Crystal  Space group  Theory  Result
TlCuPaSe3  Cmcm  r2SCAN+rVV10  mean Bader charge (Tl) 0.62 e; mean Bader charge (Cu) 0.31 e; mean Bader charge (Pa) 2.05 e; mean Bader charge (Se) -0.99 e
Rb2CeP2S7  C2  r2SCAN+rVV10  mean Bader charge (Rb) 0.84 e; mean Bader charge (Ce) 1.92 e; mean Bader charge (P) 1.51 e; mean Bader charge (S) -0.95 e
La2YHfAs4  P2/m  r2SCAN+rVV10  mean Bader charge (La) 1.59 e; mean Bader charge (Y) 1.78 e; mean Bader charge (Hf) 1.84 e; mean Bader charge (As) -1.70 e
Ba3Pt4Sn4  Immm  r²SCAN  mean Bader charge (Ba) 1.33 e; mean Bader charge (Pt) -1.15 e; mean Bader charge (Sn) 0.16 e
VBO3  P21/m  r2SCAN+U  mean Bader charge (V) 2.01 e; mean Bader charge (B) 2.42 e; mean Bader charge (O) -1.47 e
Ni2Au3Zn4  C2/m  r²SCAN  mean Bader charge (Ni) 0.02 e; mean Bader charge (Au) -0.65 e; mean Bader charge (Zn) 0.48 e
AgZn2Al6  C2/c  r²SCAN  mean Bader charge (Ag) -1.30 e; mean Bader charge (Zn) -0.75 e; mean Bader charge (Al) 0.47 e
Zn2Ga3Al6  R-3m  r²SCAN  mean Bader charge (Zn) -0.43 e; mean Bader charge (Ga) -0.43 e; mean Bader charge (Al) 0.36 e
ordered BaGa1.5Al0.5  Cm  r²SCAN  mean Bader charge (Ba) 1.11 e; mean Bader charge (Ga) -0.78 e; mean Bader charge (Al) 0.11 e
TaCrAlC  P63mc  r²SCAN  mean Bader charge (Ta) 0.95 e; mean Bader charge (Cr) 0.82 e; mean Bader charge (Al) -0.02 e; mean Bader charge (C) -1.75 e
Sr2NiNbO6  I4/m  r2SCAN+U  mean Bader charge (Sr) 1.63 e; mean Bader charge (Ni) 1.50 e; mean Bader charge (Nb) 2.79 e; mean Bader charge (O) -1.26 e
Sr3Ir4In4  I-43m  r²SCAN  mean Bader charge (Sr) 1.38 e; mean Bader charge (Ir) -1.09 e; mean Bader charge (In) 0.06 e
MnNiPtAl  F-43m  r²SCAN  mean Bader charge (Mn) 0.85 e; mean Bader charge (Ni) -0.52 e; mean Bader charge (Pt) -2.29 e; mean Bader charge (Al) 1.96 e
LiSr2PtO6  P21/c  r²SCAN  mean Bader charge (Li) 0.91 e; mean Bader charge (Sr) 1.65 e; mean Bader charge (Pt) 2.08 e; mean Bader charge (O) -1.05 e
LiBi4Nb3O14  C2/c  r²SCAN  mean Bader charge (Li) 0.91 e; mean Bader charge (Bi) 2.00 e; mean Bader charge (Nb) 2.87 e; mean Bader charge (O) -1.25 e
BiAtCl4  C2/c  r2SCAN+rVV10  mean Bader charge (Bi) 1.74 e; mean Bader charge (At) 0.47 e; mean Bader charge (Cl) -0.55 e